Mg3Zn4O7 (magnesium zinc oxide) (space group No. 44), nitrogen-on-oxygen substitution (site 4 of 4), 1 in 14; MS1; net magnetic moment of the simulation cell (spin only) 1 μ_B; largest local spin magnetic moment μ_spin 0.527 μ_B
AuGaS2 (gold gallium sulfide) (space group No. 9), sulfur vacancy, site 4a at 0.26 0.17 0.77, in the growth that favours it most; r²SCAN with HSE06 band edges (remark: further charges may be stable); defect formation energy ΔHD,q (q = +2, EF = EV) 1.62 eV; defect formation energy ΔHD,q (q = 0, EF = EV) 1.44 eV; defect formation energy ΔHD,q (q = -1, EF = EV) 2.92 eV; defect formation energy ΔHD,q (q = -2, EF = EV) 5.09 eV; defect formation energy ΔHD,q (q = -3, EF = EV) 7.66 eV
Fe3Ir8 intermetallic (space group No. 12); GGA-PBEsol; lowest zone-center optical phonon frequency (negative if imaginary) 76.93 cm^-1
Ca4Al2Si2O11 (space group C2); r²SCAN; maximum Pockels coefficient r_max 1.31 pm/V; maximum electro-optic figure of merit n³r 7.76 pm/V; largest n³r divided by the dielectric constant along the field 0.50 pm/V
CaPd3Ge2 (calcium palladium germanide) (space group No. 12); r²SCAN; calcium 3d density of states at the Fermi energy per eV per calcium atom 0.30; palladium 4d density of states at the Fermi energy per eV per palladium atom 0.28; germanium 4s density of states at the Fermi energy per eV per germanium atom 0.046; germanium 4p density of states at the Fermi energy per eV per germanium atom 0.53
Sr4SiAs4 (space group No. 218); HSE; calculated energy gap 1.73 eV
K2ReCl5F (space group No. 107); r²SCAN+rVV10; principal component of the electric field gradient at the potassium site 0.45 ×10²¹ V/m²; K-site field-gradient asymmetry parameter 0.02; K quadrupolar coupling magnitude 0.659 MHz; max. NQR freq. (K) 0.330 MHz; principal component of the electric field gradient at the rhenium site -11.6 ×10²¹ V/m²; Re-site field-gradient asymmetry parameter 0.00
Ba2VN3 (barium vanadium nitride) (space group No. 64); r²SCAN; root mean square displacement (RMSD) of N along the crystallographic a axis at 298 K 0.110 angstrom; rms vibrational amplitude of N in the b direction at 298 K 0.107 angstrom; rms thermal displacement of N atoms parallel to c at 298 K 0.090 angstrom
LaInOSe2 (space group No. 129); r²SCAN (remark: has imaginary modes); clamped-ion dielectric permittivity ε(∞) 7.60; optical index n 2.76; birefringence magnitude 0.053; sub-gap reflectivity R 0.219; αe 18.9 Å³ per formula unit; highest longitudinal-optic (LO) polar mode frequency 520 cm^-1
Hg2SnCl2 (space group R-3m), 119Sn Mössbauer spectrum; r²SCAN+rVV10; isomeric shift of Sn referred to CaSnO3 or SnO2 4.39 mm/s; quadrupole splitting ΔEQ of Sn -0.27 mm/s; principal component of the electric field gradient at the tin site 3.26 ×10²¹ V/m²; Sn-site field-gradient asymmetry parameter 0.00
La2NiRh3Ga4 intermetallic (space group No. 115); r²SCAN; ωp 4.09 eV; rms band velocity at the Fermi level 4.47 ×10⁵ m/s; product of resistivity and mean free path 13.9 ×10⁻¹⁶ Ω m²; lowest Drude plasma frequency 3.02 eV; largest principal value of ωp 4.54 eV; electrical resistivity times electron mean free path (ρ·λ) for transport along the best axis 11.0 ×10⁻¹⁶ Ω m²
SrCu5Au7 intermetallic (space group No. 44); r²SCAN; absorption cross section per unit volume of a small sphere in water from 400 to 700 nm 25 μm²/μm³; absorption cross section per unit volume of a small sphere in water from 700 to 1350 nm 3.1 μm²/μm³
ZrPd14Ag (space group P4/mmm); r²SCAN; zirconium 4d density of states at the Fermi energy per eV per zirconium atom 0.14; palladium 4d density of states at the Fermi energy per eV per palladium atom 1.06; silver 4d density of states at the Fermi energy per eV per silver atom 0.067
rhombohedral Bi3Se4(0001)/hexagonal BeO(10-10); r²SCAN+rVV10; d_min (film–substrate) 2.89 angstrom; interface dipole potential step ΔV -0.251 eV
HgCd2S3 (space group Cmc21), Cd on Hg's site, in the growth that favours it most; r²SCAN+rVV10 with HSE06 band edges (remark: Its formation energy is below zero at every Fermi level, so either the crystal takes up this defect in bulk, or a competing phase that would limit it isn't listed); defect formation energy E^f for a mid-gap Fermi level -0.11 eV
cubic GaSb(100)/tetragonal BiOF(001) heterointerface; r²SCAN+rVV10 with HSE06 band edges; valence band lineup (GaSb measured from BiOF) 4.15 eV